DFT results

Within DFT (r2SCAN), hexagonal NbZrHf2N4 [P-6m2] is found to have an average volume per atom of 11.5 A^3/atom.